Computed values

Crystal  Symmetry  Functional  Bulk modulus [GPa]
In3ScS6  R3, #146  r2SCAN  84.2
Nd3Si2S8I  C2/c, #15  r2SCAN  52.2
RhBiSbO6  P-31c, #163  r2SCAN  118
V3AlC  Pnma  r2SCAN  170
Rh4VMg3  P4/mmm, #123  r2SCAN  144
CoLa3Sb  Pnma, #62  r²SCAN+rVV10  50.2
Li2CoMn3O8  R-3m  r²SCAN+U  122